According to r²SCAN+rVV10, CuBS2 (101) grown on ferroelectric orthorhombic HfO2 (100) has an ideal work of separation (W_sep) of 0.83 J/m², a closest atomic contact across the interface of 1.90 angstrom and an interface dipole barrier of -0.02 eV. At the r2SCAN level, a randomly mixed alloy of La0.625Sc0.375VO4 in I41/amd, No. 141 shows an enthalpy of mixing of 34.5 meV atom⁻¹, an alloy interaction parameter of 0.882 eV per shared site, a theoretical density of 4.35 g/cm³ and a volume in excess of the Vegard's law prediction of 0.7 %. According to r2SCAN, ScCoAl4 in Pmma has a real part ε_1 of the complex permittivity for 633 nm light of -2.3 and an ε_2 at 633 nm of 25. According to r2SCAN, Mg3RhAg2 in P-3m1 has a ρλ along the worst axis of 15.5 ×10⁻¹⁶ Ω m². At the r2SCAN level, SrPd2Al3 in P6/mmm shows a NN Pd–Al separation of 2.63 angstrom and a NN Sr–Pd separation of 3.04 angstrom. At the HSE06 level, the F–Si complex (FO–SiGa) in β-gallium(III) oxide (remark: shallow levels aren't counted) shows an energetically favoured charge state throughout the gap of 2 e. At the LDA level, rhombohedral ordered Cs0.5Li0.5O4Br0.5Cl0.5 in R3m, No. 160 shows a formation energy of -0.7 eV atom⁻¹. According to r²SCAN+rVV10, tetragonal ordered Mg0.2Hg0.8S in I-4m2, No. 119 has a maximum phonon wavenumber of 369 cm-1 and a maximum ω_LO(Γ) of 368 cm-1. According to HSE06 with spin–orbit coupling, the interface of AlAs with Al0.5Ga0.5As, (110) orientation, at the in-plane lattice constant of AlAs has a CBO (Al0.5Ga0.5As − AlAs) of 0.262 eV, a VBO (AlAs − Al0.5Ga0.5As) of -0.297 eV, a theoretical bandgap of AlAs of 1.992 eV and a theoretical bandgap of Al0.5Ga0.5As of 1.958 eV. At the r2SCAN level, orthorhombic TaTiLaO6 in Pna21, No. 33 (remark: signs depend on the cell's orientation) shows a piezoelectric modulus d15 of 2.7 pC/N, a piezoelectric modulus d24 of -0.6 pC/N, a piezoelectric modulus d31 of -0.6 pC/N, a piezoelectric modulus d32 of -4.3 pC/N and a piezoelectric modulus d33 of 10.9 pC/N. At the r2SCAN level, Sr3Mg7Au4 in C2/m shows a spectral width of the indefinite-permittivity range of 0.00 eV and an average interband ε₂ between 800 and 2500 nm of 47. At the r²SCAN+rVV10 level, C2H12B2N2 in P21/c shows a hole effective mass (harmonic mean over directions) of 1.921 m0. According to r2SCAN, orthorhombic Au2BaP4 in Fddd, No. 70 ((010) biaxial strain, ε = -1%) has a lowest optical phonon frequency at Γ (imaginary shown as negative) of 23.70 cm-1. At the r2SCAN level, Ni2PtCu4Al3 in P3m1 (at 4 GPa) shows a lattice parameter a of 3.985 angstrom, a c lattice constant of 9.792 angstrom, a theoretical density of 7.987 g/cm³, a nearest-neighbor distance averaged over all atoms of 2.375 angstrom, a min. Pt–1NN distance of 2.529 angstrom and a d_max from Pt to its first coordination shell of 2.892 angstrom. According to r2SCAN, LiBa2Si3 in Fddd has a Li-site V_zz of 0.31 ×10²¹ V/m², a quadrupole asymmetry parameter for lithium of 0.06, an absolute value of eQV_zz/h at the lithium nucleus of 0.298 MHz and a maximum lithium nuclear quadrupole resonance (NQR) frequency of 0.149 MHz. At the a dielectric-dependent hybrid with spin–orbit coupling level, the interface of K0.5Na0.5TaO3 with LaAl0.75Sc0.25O3, (001) orientation, at the in-plane lattice constant of SrTiO3 (remark: this method failed a lab check: barrier for electrons) shows a CBO (LaAl0.75Sc0.25O3 − K0.5Na0.5TaO3) of 2.300 eV. At the HSE06 level, monoclinic C3H5ClCu2N4S in C2/c, No. 15 shows a theoretical lowest direct bandgap of 3.75 eV and a theoretical band gap with SOC of 3.71 eV. According to PBEsol, orthorhombic Pd2GeSb in Pmc21, No. 26 has a lowest optical phonon frequency at Γ (imaginary shown as negative) of 59.51 cm-1, a λ_ep of 0.659 and an electronic MFP λ_e (T = 300 K) of 4.579 nm. According to r2SCAN, hexagonal AlMn3Ti2 in P63/mmc, No. 194 has a rigidity modulus of 79 GPa. At the r²SCAN with HSE06 band edges level, Cr replacing Al (CrAl) in rhombohedral Al3O3N in R-3m, No. 166 (Wyckoff 9d, x = 0.5, y = 0, z = 0.5) (remark: further charges may be stable) shows a no. of unpaired e⁻ (charge +2) of 1, a no. of unpaired e⁻ (charge +1) of 2, a no. of unpaired e⁻ (charge 0) of 3 and a no. of unpaired e⁻ (charge -1) of 4. At the r2SCAN level, orthorhombic Co2NbB4 in Immm, No. 71 shows a theoretical density of 7.19 g/cm³, a signed distance to the hull of all other phases (positive above) of 10 meV atom⁻¹, an E_coh of 6.29 eV atom⁻¹ and a density of states at the Fermi energy of 0.24 per eV per atom. According to mBEEF, tetragonal cadmium tin arsenide in P-4m2, No. 115 ((001) biaxial strain, ε = +1.2%) has a volume of 29 Å^3/atom. At the r²SCAN+rVV10 level, triclinic C15H12Cl2O2 in P-1, No. 2 shows an average electron effective mass of 11.00 m0. According to r2SCAN, rhombohedral InNi2La4B6 in R-3m, No. 166 has a theoretical density of 6.86 g/cm³, a signed distance to the hull of all other phases (positive above) of 21 meV atom⁻¹, an E_coh of 5.49 eV atom⁻¹ and a density of states at the Fermi energy of 0.31 per eV per atom.